We ran r2SCAN0 on cubic GdPt$_{2}$ (Fd$\bar{3}$m, cubic) and found that its net magnetic moment per formula unit is 7.15 μB.

When monoclinic Sb$_{2}$S$_{3}$ (C2/m, monoclinic) is calculated with r2SCAN, the magnetic moment is 0.00 μB/formula unit.

We ran PBEsol on hexagonal Fe$_{11}$Ni (P$\bar{6}$m2, hexagonal) (remark: another spin order may be lower) and found that its total spin moment is 1.60 μB per formula unit.

We ran HSE06 on tetragonal Gd$_{2}$AgZn (P4/mmm, tetragonal) (remark: another spin order may be lower) and found that its magnetic moment is 15.32 μB/formula unit.

We ran r2SCAN+rVV10 on orthorhombic Na$_{2}$LiAlAs$_{2}$ (Ibam, orthorhombic) and found that its net magnetic moment is 0.00 μB/formula unit.

When tetragonal SrY$_{3}$As$_{3}$ (P4/mmm, tetragonal) is calculated with r2SCAN+rVV10, the net moment is 0.46 μB per formula unit.

When Li2MgAs2 (R-3m) is calculated with r2SCAN+rVV10, the net moment is 0.00 μB/formula unit.

When MgFe6Ge4 (R-3m) is calculated with r2SCAN (remark: other calculations of this phase find no net moment), the magnetic moment per formula unit is 15.30 μB.

When LuHf3Be4Ge3Si (P-6m2) is calculated with r2SCAN, the net moment is 0.00 μB per formula unit.

When Mn$_{2}$AlB$_{2}$ MAB phase (Cmmm, orthorhombic) is calculated with LDA (remark: other calculations of this phase find no net moment), the total magnetic moment per formula unit is 0.61 μB.

We ran r2SCAN+U on tetragonal TiTaO$_{4}$ (P$\bar{4}$2$_{1}$m, tetragonal) and found that its net magnetic moment per formula unit is 0.00 μB.

We ran r2SCAN on orthorhombic BaAuRuO$_{5}$ (Imma, orthorhombic) and found that its magnetic moment per formula unit is 0.00 μB.

We ran r2SCAN+U on monoclinic SbF$_{5}$ (P2$_{1}$, monoclinic) and found that its net moment per formula unit is 0.00 μB.

We ran r2SCAN on tetragonal Y$_{3}$Fe$_{4}$Ni$_{2}$Ge$_{6}$ (I4/mmm, tetragonal) (remark: the magnetic order is undecided) and found that its total spin moment is 10.93 μB per formula unit.

When tetragonal SnGe$_{2}$O$_{6}$ (P4$_{2}$/mnm, tetragonal) is calculated with HSE06, the net magnetic moment per formula unit is 0.00 μB.

We ran PBEsol on orthorhombic Mn$_{2}$Co$_{3}$Ni$_{3}$ (Pmm2, orthorhombic) (remark: another spin order may be lower) and found that its total magnetic moment is 6.91 μB per formula unit.

We ran HSE06 on NiGeO3 (R-3) (remark: other calculations of this phase find no net moment) and found that its net moment is 2.0 μB per formula unit.

When C15 LaRh$_{2}$ is calculated with r2SCAN, the net moment per formula unit is 0.00 μB.

We ran r2SCAN on tetragonal Ti$_{4}$CrBi$_{2}$ (I4/mcm, tetragonal) and found that its net moment is 0.2 μB per formula unit.

When orthorhombic LaB$_{2}$C$_{4}$ (Cmmm, orthorhombic) is calculated with r2SCAN, the magnetic moment is 0.00 μB per formula unit.

We ran r2SCAN on SbClF2 (Ama2) and found that its net magnetic moment is 0.00 μB/formula unit.

When tetragonal LuFe$_{4}$Al$_{8}$ (I4/mmm, tetragonal) is calculated with r2SCAN, the magnetic moment is 6.82 μB per formula unit.

When rhombohedral La$_{2}$SeS (R$\bar{3}$m, rhombohedral) is calculated with r2SCAN, the magnetic moment is 0.00 μB/formula unit.

We ran r2SCAN on CsWO2N (Pbcm) and found that its total magnetic moment is 0.00 μB per formula unit.

We ran LDA on trigonal CuFeSe$_{2}$ (P3m1, trigonal) (remark: another spin order may be lower) and found that its total spin moment per formula unit is 3.51 μB.

When Sr2FeMoO6 (No. 123) is calculated with TASK (remark: other calculations of this phase find no net moment), the net magnetic moment is 5.30 μB per formula unit.

We ran r2SCAN+U on trigonal Cu$_{2}$FeF$_{9}$ (P$\bar{3}$m1, trigonal) and found that its total spin moment is 0.00 μB per formula unit.

When hexagonal FeCd$_{2}$Al$_{3}$Ga$_{3}$ (P$\bar{6}$2m, hexagonal) is calculated with MS-B86bl (remark: another spin order may be lower), the total spin moment is 1.18 μB/formula unit.

We ran r2SCAN on orthorhombic BaCaBe$_{4}$P$_{4}$ (Cmmm, orthorhombic) and found that its net magnetic moment per formula unit is 0.00 μB.

When hexagonal Ca$_{2}$Ir$_{9}$B$_{6}$ (P6/mmm, hexagonal) is calculated with r2SCAN, the net magnetic moment is 0.00 μB/formula unit.

When IrBS3 (#15) is calculated with r2SCAN, the total spin moment per formula unit is 0.00 μB.

We ran HSE06 on tetragonal KLiF$_{2}$ (I$\bar{4}$2d, tetragonal) and found that its net magnetic moment is 0.00 μB per formula unit.